Computed values

CaO6Sc2Ti (R3) was studied in DFT-r2SCAN, where its heat capacity at constant volume (50 K) equals 16 J/(mol K), its heat capacity at constant volume (100 K) equals 64 J/(mol K), its heat capacity at constant volume (200 K) equals 148 J/(mol K), its heat capacity at constant volume (298 K) equals 191 J/(mol K), its heat capacity at constant volume (600 K) equals 232 J/(mol K) and its heat capacity at constant volume (1000 K) equals 243 J/(mol K).

Within PBEsol+DMFT, CCuNb2S2 (P3m1) (pressure: 5 GPa) is found to have a Sommerfeld constant of 3.966 mJ/(mol K²).

Within PET-OMAD-S (machine-learned potential), B3Os2 (P6_3/mmc) is found to have an entropy at 298.15 K of 79.05 J/(mol K).

Ti4Pd3Zn2 (P-3m1) was studied in DFT-r2SCAN, where its hull distance equals 89 meV/atom, its cohesive energy per atom equals 4.19 eV/atom, its electronic density of states at the Fermi level N(EF) equals 0.50 per eV per atom, its bare Sommerfeld coefficient equals 10.53 mJ/(mol K²) and its mass per unit volume equals 7.66 g/cm³.

V3C2 (Cmcm) was studied in DFT-r2SCAN, where its hull distance equals 27 meV/atom, its cohesive energy per atom equals 6.44 eV/atom, its electronic density of states at the Fermi level N(EF) equals 0.45 per eV per atom, its bare Sommerfeld coefficient equals 5.30 mJ/(mol K²) and its mass per unit volume equals 6.06 g/cm³.

Within DFT-r2SCAN, BaAg5Sn2 (Immm) is found to have a hull distance of 95 meV/atom, a cohesive energy per atom of 3.04 eV/atom, an electronic density of states at the Fermi level N(EF) of 0.35 per eV per atom, a bare Sommerfeld coefficient of 6.56 mJ/(mol K²), a mass per unit volume of 7.93 g/cm³ and a formation energy with SOC of -0.174 eV/atom.

Within PBEsol+DMFT, Ru4Si6Y (I-42m) (-4.5% strain along the [110] axis, no transverse cell relaxation) is found to have a Sommerfeld constant of 14.49 mJ/(mol K²).

Within PBEsol+DMFT, Co4ZnGa3 (R-3m) is found to have a Sommerfeld constant of 9.176 mJ/(mol K²).

Within DFT-PBEsol, Hf4N (Pm-3m) is found to have a lowest zone-center optical phonon frequency (negative if imaginary) of 119.4 cm^-1, an average linear thermal expansion coefficient at 300 K of 6.113 ppm/K, a Grüneisen parameter at 300 K of 1.358, a heat capacity at constant pressure (300 K) of 115.80 J/(mol K) and an entropy at 298.15 K of 175.10 J/(mol K).

CuMnNiTe3 (P2_1/m) was studied in r2SCAN+rVV10, where its hull distance equals 71 meV/atom, its cohesive energy per atom equals 3.58 eV/atom, its electronic density of states at the Fermi level N(EF) equals 0.44 per eV per atom, its bare Sommerfeld coefficient equals 6.18 mJ/(mol K²), its mass per unit volume equals 6.73 g/cm³ and its formation energy with SOC equals -0.236 eV/atom.

AsB2Rh9Y3 (P-3m1) was studied in DFT-r2SCAN, where its hull distance equals 84 meV/atom, its cohesive energy per atom equals 5.85 eV/atom, its electronic density of states at the Fermi level N(EF) equals 0.58 per eV per atom, its bare Sommerfeld coefficient equals 20.4 mJ/(mol K²) and its mass per unit volume equals 9.04 g/cm³.

Within DFT-r2SCAN, Ba2RhO4 (I41/acd) is found to have a phonon entropy at 50 K of 16.8 J/(mol K), a phonon entropy at 100 K of 56.7 J/(mol K), a phonon entropy at 200 K of 130.9 J/(mol K), a phonon entropy at 298 K of 187.6 J/(mol K), a phonon entropy at 600 K of 300.3 J/(mol K) and a phonon entropy at 1000 K of 387.1 J/(mol K).

Within r2SCAN+rVV10, MgSc5Se8 (F-43m) is found to have a hull distance of 78 meV/atom, a cohesive energy per atom of 5.01 eV/atom, an electronic density of states at the Fermi level N(EF) of 0.41 per eV per atom, a bare Sommerfeld coefficient of 13.6 mJ/(mol K²) and a mass per unit volume of 4.21 g/cm³.

Within DFT-PBEsol, Ga2OSc6 (Fm-3m) is found to have a lowest zone-center optical phonon frequency (negative if imaginary) of 80.58 cm^-1, an average linear thermal expansion coefficient at 300 K of 11.66 ppm/K, a Grüneisen parameter at 300 K of 1.411, a heat capacity at constant pressure (300 K) of 214.56 J/(mol K) and an entropy at 298.15 K of 275.67 J/(mol K).

the RuSiY(100) surface (P4/nmm) (6.2 Å thick layer) was studied in PBEsol+DMFT, where its Sommerfeld constant equals 5.445 mJ/(mol K²).

Within r2SCAN+U+rVV10, Br6MoRb (C2/c) is found to have a heat capacity at constant volume (50 K) of 105.6 J/(mol K), a heat capacity at constant volume (100 K) of 159.2 J/(mol K), a heat capacity at constant volume (200 K) of 187.2 J/(mol K), a heat capacity at constant volume (298 K) of 193.6 J/(mol K), a heat capacity at constant volume (600 K) of 198.4 J/(mol K) and a heat capacity at constant volume (1000 K) of 199.2 J/(mol K).

Ag2Ca3P4Zn2 (P-3m1) was studied in DFT-r2SCAN, where its hull distance equals 42 meV/atom, its cohesive energy per atom equals 3.41 eV/atom, its electronic density of states at the Fermi level N(EF) equals 0.03 per eV per atom, its bare Sommerfeld coefficient equals 0.8 mJ/(mol K²) and its mass per unit volume equals 4.40 g/cm³.

A (100) film of Co3Si (about 8 Å thick, with Rh for the outermost Co) was studied in PBEsol+DMFT, where its Sommerfeld constant equals 15.208 mJ/(mol K²).

Within DFT-r2SCAN, Th6TcIn2 (P-62m) is found to have a hull distance of 0.0 meV/atom, a cohesive energy per atom of 5.45 eV/atom, an electronic density of states at the Fermi level N(EF) of 0.83 per eV per atom, a bare Sommerfeld coefficient of 17.55 mJ/(mol K²), a mass per unit volume of 10.92 g/cm³ and a formation energy with SOC of -0.273 eV/atom.

Ag2Cu3Ru (P3m1) ((0001) biaxial strain, ε = -1.2%) was studied in PBEsol+DMFT, where its Sommerfeld constant equals 13.350 mJ/(mol K²).

Within PET-OMat, harmonic, on a structure that the potential relaxed and DFT didn't, Au2RuMoO6 (P3) is found to have an edge ratio ν_high/ν_low of the lowest-lying vibrational band gap predicted by an ML potential (1 for a gapless spectrum) of 1.02, an EZP (ML potential) of 59.6 meV/atom and a MLIP vibrational entropy S_vib at 298 K of 247 J/(mol K).

Within DFT-r2SCAN, AuNb3 (Pm-3n) is found to have an average linear thermal expansion coefficient at 300 K of 7.782 ppm/K, a Grüneisen parameter at 300 K of 1.946, a heat capacity at constant pressure (300 K) of 100.80 J/(mol K) and an entropy at 298.15 K of 152.80 J/(mol K).

Ti4WGe3 (I4/mcm) was studied in DFT-r2SCAN, where its hull distance equals 27 meV/atom, its cohesive energy per atom equals 5.41 eV/atom, its electronic density of states at the Fermi level N(EF) equals 0.46 per eV per atom, its bare Sommerfeld coefficient equals 8.56 mJ/(mol K²), its mass per unit volume equals 7.84 g/cm³ and its formation energy with SOC equals -0.618 eV/atom.

Within r2SCAN+U, Ba4CrNb3O12 (Im-3m) is found to have a hull distance of 16 meV/atom, an electronic density of states at the Fermi level N(EF) of 0.19 per eV per atom, a bare Sommerfeld coefficient of 9.0 mJ/(mol K²) and a mass per unit volume of 6.60 g/cm³.